First-principles data

r²SCAN gives LaPt5Sb [No. 148] an energy above the convex hull of 8 meV atom⁻¹, a cohesive energy (E_coh) of 5.77 eV per atom, a total density of states (TDOS) at E_F of 0.41 per eV per atom, a γ_band of 6.79 mJ/(mol K²), a mass density of 15.57 g cm⁻³ and a ΔH_f (incl. SOC) of -0.749 eV per atom.